| Crystal | Symmetry | System | Method | Remark | Result | expt. |
|---|---|---|---|---|---|---|
| Ca3LaPd8 | #160 | - | r²SCAN | - | energy above the convex hull 4 meV per atom; cohesion energy 4.33 eV per atom; electronic density of states at the Fermi level N(E_F) 0.62 per eV per atom; unenhanced Sommerfeld coefficient γ 17.5 mJ/(mol K²); density 8.03 g/cm^3 | - |
| WCr2 | #227 | - | PBEsol+DMFT | - | Sommerfeld constant 13.554 mJ/(mol K²) | - |
| Ba2LaHfO6 | #12 | - | r²SCAN | - | energy above the convex hull 127 meV per atom; cohesion energy 6.36 eV per atom; electronic density of states at the Fermi level N(E_F) 0.65 per eV per atom; unenhanced Sommerfeld coefficient γ 15.3 mJ/(mol K²); density 6.85 g/cm^3; formation energy per atom including spin-orbit coupling -3.221 eV per atom | - |
| amorphous iron-cobalt-tantalum-boron (45 at.% Fe, 28 at.% Co, 12 at.% Ta and 15 at.% B) | - | - | r²SCAN | a learned potential made the glass | lattice vibrational entropy at 300 K 3.31 k_B per atom; vibrational zero-point energy 44.1 meV per atom | - |
| TaCoTe2 | P21/c | at 6 GPa | PBEsol+DMFT | - | Sommerfeld constant 7.080 mJ/(mol K²) | - |
| Mg14NbCu | P-6m2 | - | r²SCAN | - | energy above the convex hull 105 meV per atom; cohesion energy 2.06 eV per atom; electronic density of states at the Fermi level N(E_F) 0.42 per eV per atom; unenhanced Sommerfeld coefficient γ 15.7 mJ/(mol K²); density 2.46 g/cm^3 | - |
| ScNi2Sb | P63/mmc | - | PBEsol+DMFT | doubtful: the k-mesh, or the interpolation on it, may be too coarse | Sommerfeld constant 9.952 mJ/(mol K²) | - |
| SCl2 (sulfur dichloride) | #19 | - | r2SCAN+rVV10 | - | S_vib at 50 K 19.5 J/(mol K); S_vib at 100 K 47.1 J/(mol K); S_vib at 200 K 85.2 J/(mol K); S_vib at 298 K 111.0 J/(mol K); S_vib at 600 K 160.5 J/(mol K); S_vib at 1000 K 198.0 J/(mol K) | - |
| WCo5 | #65 | - | PBEsol+DMFT | - | Sommerfeld constant 34.044 mJ/(mol K²) | - |
| La6Ni2Ir | #14 | - | r²SCAN | - | energy above the convex hull 50 meV per atom; cohesion energy 4.77 eV per atom; electronic density of states at the Fermi level N(E_F) 0.91 per eV per atom; unenhanced Sommerfeld coefficient γ 19.26 mJ/(mol K²); density 6.99 g/cm^3; formation energy per atom including spin-orbit coupling -0.313 eV per atom | - |
| Al4As3Bi | #215 | - | r²SCAN | - | min. optical phonon freq. at Γ (imag. as negative) 74.33 cm-1; orientation-averaged linear thermal expansion coefficient α_L(300 K) 4.892 ppm/°C; Grüneisen constant γ at 300 K 0.655; C_p at 300 K 179.20 J/(mol K); standard entropy at 298.15 K 235.36 J/(mol K) | - |
| MnAlSi2 | #63 | - | PET-MAD, harmonic, at constant volume, on a structure that the potential relaxed and DFT didn't | - | lattice specific heat C_v at 298 K (harmonic phonons, ML potential) 83.6 J/(mol K) | - |
| Hf2ZrAlC4 | #47 | - | r²SCAN | - | min. optical phonon freq. at Γ (imag. as negative) 126.0 cm-1; orientation-averaged linear thermal expansion coefficient α_L(300 K) 7.572 ppm/°C; Grüneisen constant γ at 300 K 1.913; C_p at 300 K 157.76 J/(mol K); standard entropy at 298.15 K 156.56 J/(mol K) | - |
| W2MoSnC4 | #156 | - | PBEsol+DMFT | - | Sommerfeld constant 6.296 mJ/(mol K²) | - |
| MoWCoNi4Cu | I4mm | - | PBEsol+DMFT | - | Sommerfeld constant 52.072 mJ/(mol K²) | - |
| Ti2InN | R-3m | - | r²SCAN | - | energy above the convex hull 37 meV per atom; cohesion energy 5.31 eV per atom; electronic density of states at the Fermi level N(E_F) 0.59 per eV per atom; unenhanced Sommerfeld coefficient γ 5.60 mJ/(mol K²); density 6.50 g/cm^3 | Ti2InN (hexagonal, P63/mmc): density 6.54 g/cm³ (X-ray density) |
| Mn6FeGaO2 | Fm-3m | on the lattice of Mn6FeGaN2 | PBEsol+DMFT | - | Sommerfeld constant 91.88 mJ/(mol K²) | - |
| YP3O9 (yttrium metaphosphate) | #9 | - | r²SCAN | - | constant-volume heat capacity at 50 K 39 J/(mol K); constant-volume heat capacity at 100 K 88 J/(mol K); constant-volume heat capacity at 200 K 159 J/(mol K); constant-volume heat capacity at 298 K 204 J/(mol K); constant-volume heat capacity at 600 K 274 J/(mol K); constant-volume heat capacity at 1000 K 303 J/(mol K) | - |
| Sr3CaY3Se8 | #166 | - | r2SCAN+rVV10 | - | energy above the convex hull 46 meV per atom; cohesion energy 5.09 eV per atom; electronic density of states at the Fermi level N(E_F) 0.21 per eV per atom; unenhanced Sommerfeld coefficient γ 7.5 mJ/(mol K²); density 4.73 g/cm^3 | - |
| LaCu3Ga2 | #194 | - | r²SCAN | - | energy above the convex hull 55 meV per atom; cohesion energy 3.90 eV per atom; electronic density of states at the Fermi level N(E_F) 0.43 per eV per atom; unenhanced Sommerfeld coefficient γ 6.06 mJ/(mol K²); density 7.46 g/cm^3 | - |
| FeRhIr | #107 | - | r²SCAN | - | energy above the convex hull 84 meV per atom; cohesion energy 5.82 eV per atom; electronic density of states at the Fermi level N(E_F) 0.96 per eV per atom; unenhanced Sommerfeld coefficient γ 6.75 mJ/(mol K²); density 14.5 g/cm^3; formation energy per atom including spin-orbit coupling -0.086 eV per atom | - |
| CaRhAl4Si2 | P4/mmm | - | PET-OMAD-S (machine-learned potential) | - | min. optical phonon freq. at Γ (imag. as negative) 111.0 cm-1; orientation-averaged linear thermal expansion coefficient α_L(300 K) 12.92 ppm/°C; Grüneisen constant γ at 300 K 1.607; C_p at 300 K 181.60 J/(mol K); standard entropy at 298.15 K 207.28 J/(mol K) | - |
| Mg4IrCu3 | #123 | - | r²SCAN | - | energy above the convex hull 75 meV per atom; cohesion energy 3.36 eV per atom; electronic density of states at the Fermi level N(E_F) 0.37 per eV per atom; unenhanced Sommerfeld coefficient γ 6.96 mJ/(mol K²); density 6.63 g/cm^3; formation energy per atom including spin-orbit coupling -0.146 eV per atom | - |
| ScRh6Al5 | #65 | - | r²SCAN | - | energy above the convex hull 5 meV per atom; cohesion energy 5.71 eV per atom; electronic density of states at the Fermi level N(E_F) 0.23 per eV per atom; unenhanced Sommerfeld coefficient γ 6.6 mJ/(mol K²); density 8.04 g/cm^3 | - |